Computed values

crystal, symmetry, functional, result
La2NiCu2, C2/m, r2SCAN, cell volume V 438.0 Å³; number of atoms in the cell 20; volume per atom 21.90 Å³
FeCoPdCu, Pmmm, PET-OMat-S (machine-learned potential), unit cell volume 50.50 Å³; number of atoms in the cell 4; volume per atom 12.62 Å³
chalcopyrite MgSiP2, -, PBEsol+D3(BJ), volume of the conventional unit cell (16 atoms) 327.1 Å³; volume per atom 20.44 Å³
Ba2NiH5, I4mm, r2SCAN, volume of the unit cell (Z = 2) 244.8 Å³
Zr2Pd2Ga3, C2/m, r2SCAN, cell volume V (14 atoms) 237.9 Å³
CeIr, Cmcm, r2SCAN, unit-cell volume 174.6 Å³; number of atoms in the cell 8; volume per atom 21.82 Å³
rock-salt LaN, -, PBE, unit-cell volume (8 atoms) 149.3 Å³; volume per atom 18.66 Å³
YScN2, Pmmn, PBEsol, cell volume V 101.9 Å³; number of atoms in the cell 8; volume per atom 12.74 Å³
NiCuGeAs, R-3m, r²SCAN+rVV10, cell volume V (hexagonal axes) 360.0 Å³; number of formula units Z 6
ZrSeS, Cm, r²SCAN+rVV10, volume of the unit cell (24 atoms) 592.8 Å³
AgMg2AlSe4, Pmn21, r2SCAN, unit cell volume 408.5 Å³; number of formula units Z 2
rock-salt ZrC, -, PBE, volume of the unit cell 104.5 Å³; number of atoms in the cell 8
Sc2AlInS6, Cm, rev-vdW-DF2, unit cell volume 422.8 Å³; number of atoms in the cell 20
Ca3Fe2Si3O12, Ia-3d, rev-vdW-DF2, cell volume (Z = 8) 1773 Å³
Rb2Ce2PuS6, C2/m, r²SCAN+rVV10, unit cell volume (Z = 2) 682.0 Å³
Rb3HgNi2F9, P-3m1, r²SCAN+U, volume of the conventional unit cell 225.3 Å³; number of atoms in the cell 15; volume per atom 15.02 Å³
NbAl5, P6322, PET-MAD-S 1.6 (machine-learned potential), unit cell volume (Z = 2) 191.6 Å³
Fe2CoPt3, Cmmm, r2SCAN, unit cell volume 329.6 Å³; number of atoms in the cell 24
Sc2Rh4TlAl, P4/mmm, HSE06, volume of the conventional unit cell (Z = 1) 125.4 Å³
MgZrNi2, P4/mmm, r2SCAN, volume of the conventional unit cell 62.01 Å³; number of formula units Z 1
CaRh2O4, P4122, r2SCAN, cell volume V 340.8 Å³; number of atoms in the cell 28
MgGa5, C2/m, PBEsol, cell volume V 214.1 Å³; number of atoms in the cell 12
TaSi3C4, Amm2, r2SCAN, conventional cell volume (Z = 2) 182.1 Å³
A15 V3Sn, -, r2SCAN, volume of the conventional unit cell (Z = 2) 120.2 Å³